DFT results

compound & space group & system & method & remark & result \\
\hline
monoclinic HfO$_{2}$ & P2$_{1}$/c & Mg$_{\mathrm{Hf}}$-Al$_{\mathrm{Hf}}$ & HSE06 & - & metastable E(2-/3-) - E$_{VBM}$ 1.72 eV; metastable E$_{CBM}$ - E(2-/3-) 3.97 eV \\
beta-N$_{4}$Si$_{3}$ & - & O$_{\mathrm{N}}$-C$_{\mathrm{Si}}$ & HSE06 & C_Si–O_N(-7) can rearrange into a lower defect; the host may rearrange around C_Si–O_N(-7); C_Si–O_N(-7) may not be converged; some electrons of C_Si–O_N(-7) may be the host's own & metastable E(6-/7-) - E$_{VBM}$ 5.42 eV; metastable E$_{CBM}$ - E(6-/7-) 0.35 eV \\
alpha-quartz O$_{2}$Si & P3$_{2}$21 & O$_{\mathrm{i}}$-C$_{\mathrm{Si}}$ & r2SCAN & - & metastable E(0/-) - E$_{VBM}$ 3.89 eV \\
baddeleyite (O$_{2}$Zr) & - & Ga$_{\mathrm{Zr}}$-Cl$_{\mathrm{O}}$ & HSE06 & - & metastable E(0/-) - E$_{VBM}$ 5.06 eV; metastable E$_{CBM}$ - E(0/-) 0.15 eV; metastable E(-/2-) - E$_{VBM}$ 4.92 eV; metastable E$_{CBM}$ - E(-/2-) 0.28 eV \\
wurtzite OZn & - & V$_{\mathrm{Zn}}$-Na$_{\mathrm{Zn}}$ & HSE06 & the host may rearrange around Na_Zn–v_Zn(0) & metastable E(0/-) - E$_{VBM}$ 1.23 eV; metastable E$_{CBM}$ - E(0/-) 1.30 eV \\
cubic BN & - & Si$_{\mathrm{B}}$-O$_{\mathrm{N}}$ & HSE06 & - & metastable E(2+/+) - E$_{VBM}$ 4.28 eV; metastable E$_{CBM}$ - E(2+/+) 1.52 eV; metastable E(+/0) - E$_{VBM}$ 3.60 eV; metastable E$_{CBM}$ - E(+/0) 2.20 eV \\
hexagonal La2O3 & P-3m1 & Hf on La's site next to interstitial H & r2SCAN & - & metastable E(+/0) - E$_{VBM}$ 1.40 eV \\